{"compound": "Ba₃Rh₂In₂", "space_group": "Pbcm, No. 57", "method": "r2SCAN+rVV10", "shear modulus μ [GPa]": 14, "Young's modulus (Y) [GPa]": 37}
{"compound": "La₂Ni₄Ga₃", "space_group": "Cmce, No. 64", "method": "r2SCAN", "ρλ figure of merit along the worst transport axis [×10⁻¹⁶ Ω m²]": 23.4}
{"compound": "Sc4AuC3", "space_group": "P63/mmc", "method": "r2SCAN", "real dielectric function ε1(633 nm)": -2.1, "absorptive part ε2 of the complex permittivity for 633 nm light": 30}
{"compound": "α-Si3N4", "space_group": "P31c", "system": "Ti on Si's site, site 6c at 0.08 0.51 0, in the growth that favours it most", "method": "r2SCAN with HSE06 band edges", "formation energy for EF in the middle of the band gap [eV]": 1.32}
{"compound": "Tl₃Bi₃PaTe₈", "space_group": "R3̄m, No. 166", "method": "r2SCAN+rVV10", "hull distance [meV per atom]": 25, "E_coh [eV/atom]": 3.24, "ρ [g/cc]": 7.53, "formation energy with SOC [eV/atom]": -0.398}
{"compound": "TaFeNiGa", "space_group": "I4̄m2, No. 119", "method": "SevenNet-0 (machine-learned potential)", "mean atomic volume [A^3/atom]": 13.2}
{"compound": "CaBi₂SiO₆", "space_group": "P2₁, No. 4", "method": "r2SCAN", "theoretical minimum direct band gap [eV]": 3.66}
{"compound": "Ca₆N₃H₂", "space_group": "C2/m, No. 12", "method": "r2SCAN", "number of interstitial electrons per formula unit": 0.52}